Calculations on intermetallic Mn₃Co₂PtNi₂ (space group Fmm2) ((001) plane strained biaxially by +1.2%) with PBEsol (remark: doubtful) yield a maximum distance from Pt to its first-shell neighbors of 2.564 Å and a relative change in the (001) interplanar spacing of -1.151 %.